We ran DFT-r2SCAN on Hf2TiCu (P4/mmm) and found that its density of states at the Fermi level with spin-orbit coupling is 0.66 per eV per atom and its cohesive energy Ec including the spin-orbit interaction is 5.21 eV atom⁻¹. We ran DFT-r2SCAN on PdGaF6 (P-1) and found that its DOS effective mass md* of the conduction band is 20 m_e, its effective density of states for electrons at T = 300 K is 2.3e+21 cm⁻³, its splitting between the lowest CB and the next like-spin CB is 0.38 eV, its hole effective mass mh* is 5.4 m_e, its density of states effective mass of holes is 5.2 m_e and its hole effective density of states (Nv) at 300 K is 3e+20 cm⁻³. We ran r2SCAN+rVV10 on SrGaAlSe4 (P4/nbm) and found that its per-axis rms displacement of Sr atoms from equilibrium at 298 K is 0.119 Å, its per-axis rms displacement of Ga atoms from equilibrium at 298 K is 0.103 Å, its per-axis rms displacement of Al atoms from equilibrium at 298 K is 0.101 Å and its per-axis rms displacement of Se atoms from equilibrium at 298 K is 0.104 Å. We ran r2SCAN+D3(BJ) on a (0 1 0)-oriented IrAsTe surface (Pca21) (18.5 Å thick) and found that its CBM depth below vacuum is 4.39 eV. We ran DFT-r2SCAN on Ca3Sn2 (P43212) and found that its DOS effective mass md* of the conduction band is 1.1 m_e, its effective density of states for electrons at T = 300 K is 2.9e+19 cm⁻³, its energy separation between the two lowest conduction bands is 0.13 eV, its hole effective mass mh* is 0.80 m_e, its density of states effective mass of holes is 2.7 m_e and its hole effective density of states (Nv) at 300 K is 1.1e+20 cm⁻³. We ran r2SCAN+rVV10 on CsAgCmSe3 (Cmcm) and found that its mean atomic volume is 30.2 Å^3/atom. We ran rVV10 on CoC4N2H4I2 (Cmmm) and found that its DOS within ~0.4 eV of EF is 0.142 states/eV per atom, its spin polarization P close to the Fermi level is 72.91 % and its max. atomic spin moment ms is 0.839 μ_B. When LaBr2 (R3m) is calculated with HSE06+D3(BJ), the mean Fermi velocity ⟨vF⟩ is 1.630 10⁵ m/s. We ran DFT-r2SCAN on ordered TiGe0.125Si0.875 (P-1) (at a temperature of 600 K) (remark: metallic, and in good metals electrons carry most of the heat; the lattice part leaves out scattering by electrons, so may be too high) and found that its lattice thermal conductivity along the a axis is 7.8 W/(m·K), its lattice thermal conductivity κl in the b direction is 7.5 W/(m·K) and its lattice thermal conductivity along the c axis is 8.1 W/(m·K). When La2Pt6SiB (I4mm) is calculated with DFT-r2SCAN, the Fermi-level DOS projected onto La 5d orbitals (per eV per La atom) is 0.56, the Fermi-level DOS projected onto La 4f orbitals (per eV per La atom) is 0.074, the Fermi-level DOS projected onto Pt 5d orbitals (per eV per Pt atom) is 0.24, the Fermi-level DOS projected onto Si 3p orbitals (per eV per Si atom) is 0.33 and the Fermi-level DOS projected onto B 2p orbitals (per eV per B atom) is 0.35. When BaSrRh2Ge2 (P4mm) is calculated with r2SCAN+rVV10, the wavelength of the reflectance dip is 480 nm and the reflectivity at the dip is 31 %. We ran r2SCAN+rVV10 with HSE06 band edges on CoAl(110) on Al2O3(100) (β-gallia structure) and found that its barrier height ΦBn is 2.79 eV.